Simulation summary

formula	symmetry	case	functional	result
CsMn(CN)₃	Fm3̄m	temperature: 300 K	r²SCAN	frequency below which heat is carried (50%) 116 cm-1
2H-LaBr₂	-	temperature: 600 K	r²SCAN+rVV10	frequency below which heat is carried (50%) 41 cm-1; frequency below which heat is carried (90%) 86 cm-1
Ca4Se3S	P4/mmm	at 600 K	r²SCAN+rVV10	frequency below which heat is carried (50%) 72 cm-1; frequency below which heat is carried (90%) 132 cm-1
Cu₄TiS₄	I4̄2m	temperature: 300 K	r²SCAN	frequency below which heat is carried (50%) 40 cm-1; frequency below which heat is carried (90%) 70 cm-1
BaGa₂O₃S	Imm2	temperature: 300 K	r²SCAN	frequency below which heat is carried (50%) 44 cm-1; frequency below which heat is carried (90%) 222 cm-1
MgMn₃O₇	R3̄	temperature: 600 K	r²SCAN+U	frequency below which heat is carried (50%) 89 cm-1; frequency below which heat is carried (90%) 181 cm-1
BaMgTe₂O₇	Ama2	temperature: 600 K	r²SCAN	frequency below which heat is carried (50%) 58 cm-1; frequency below which heat is carried (90%) 292 cm-1